First-principles data

- Cu3TiCl2F6 (space group #2): r2SCAN+U energy above the convex hull 60 meV per atom, theoretical density 3.35 g/cm³
- TiGeO4 (space group #14), Cr-for-Ti substitution, under the most favorable growth conditions for the defect: r2SCAN with HSE06 band edges defect formation energy at the valence band maximum (q = -1) 1.56 eV
- TiSi2C3 (space group #156), -0.5% (10-10) biaxial strain: rSCAN ΔE vs. the undeformed cell 0.867 meV per atom, ⟨σ∥⟩ (tension positive) -2.339 GPa
- Mg2HgSe3 (space group Cc): HSE12 (remark: doubtful) hole conductivity effective mass (directional harmonic mean) 0.443 m₀
- Sb3SeI4Cl3 (space group #156), 121Sb Mössbauer spectroscopy: r2SCAN+rVV10 isomeric shift of Sb referred to InSb -8.93 mm/s, quadrupolar coupling constant at the Sb nucleus 6.21 mm/s, Vzz at the Sb nucleus -14.2 ×10²¹ V/m², EFG asymmetry parameter η at the Sb site 0.10
- Ba4In2Se2S5 (space group #127): r2SCAN+rVV10 energy above the convex hull 0.0 meV per atom, atomisation energy per atom 4.55 eV atom⁻¹, theoretical density 4.92 g/cm³
- Mg3Ni2PtIn3 (space group #189): r²SCAN (remark: metallic, and in good metals electrons carry most of the heat) bulk modulus divided by modulus of rigidity 2.32, P-wave velocity VP 4.22 km/s, transverse sound velocity 2.21 km/s, average speed of sound 2.47 km/s, Debye temp. 284 K, minimal lattice thermal conductivity (k_min) 0.72 W/mK
- cadmium selenate (space group #31): r²SCAN shear modulus μ 24.8 GPa, modulus of elasticity 65.1 GPa, Poisson's ratio σ 0.31, theoretical density 5.23 g/cm³, hydrostatic bulk modulus 54.4 GPa, universal anisotropy 0.54
- BaSr3SbBr5 (space group #44), -2.4% (010) biaxial strain: r²SCAN (remark: without LO-TO splitting) top zone-centre optical mode 166 cm⁻¹
- hcp Er(10-11)/orthorhombic TiSi(001) interface: r2SCAN+rVV10 work of separation W_sep 3.00 J m-2, shortest nearest-neighbour distance across the interface 2.78 Å, CPD -0.717 eV
- BaCuInP2 (space group #12): r²SCAN theoretical band gap 0.45 eV
- Cu2ZnSnS4 (space group I-4), Sb on Sn's site: r2SCAN with HSE06 band edges number of unpaired electrons per defect of charge +1 0.00, number of unpaired electrons per defect of charge 0 1, number of unpaired electrons per defect of charge -1 0.00
- Na2SrCoV2O8 (space group P21/c): r2SCAN+U magnetization M 0.21 Bohr magnetons per atom
- Hf5S2Se6Te2 (space group #156): rVV10 mean atomic volume 26.2 A^3/atom
- Zn2Pd6B (space group #225), at the lattice parameters of Mg2Pd6B: LDA mean density of states in a window of roughly ±0.2 eV centred on EF 0.458 states/eV per atom
- In2GaTeSe2 (space group #8): PET-OMat-S+D3(BJ) (machine-learned potential) mean atomic volume 29.5 A^3/atom
- MgNi4B4 (space group #86): r²SCAN DOS(EF) 0.47 per eV per atom
- MnCo3 (space group #166): r²SCAN mean atomic volume 11.6 A^3/atom
- Mn0.5Hf0.5B2 (space group #191), random solid solution: r²SCAN average hafnium–boron nearest-neighbour (NN) separation 2.46 Å, average manganese–boron nearest-neighbour (NN) separation 2.43 Å
- Hg3Cd5P16 (space group #1): r2SCAN+rVV10 shear modulus μ 28 GPa, modulus of elasticity 74 GPa
- Ba2Ag2SeSF2 (space group P4mm): r²SCAN bulk modulus 55 GPa
- Cu2SnSeS2(001) surface (space group #36), outermost layer 2 S, subsurface Se and, on the other side, outermost layer 2 Cu, subsurface Sn: r²SCAN surface energy averaged over both terminations 0.32 J m-2, average isotropic surface stress (positive = tensile) 0.5 N/m
- B2 nickel monosilicide: r²SCAN interband contribution to ε2 at 0.5 eV 24, interband contribution to ε2 at 0.75 eV 36, interband contribution to ε2 at 1 eV 52, interband contribution to ε2 at 1.25 eV 48, interband contribution to ε2 at 1.5 eV 39, interband contribution to ε2 at 2 eV 19
- MgZr3Ir4 (space group #166): r²SCAN interband contribution to ε2 at 3 eV 16, interband contribution to ε2 at 5 eV 14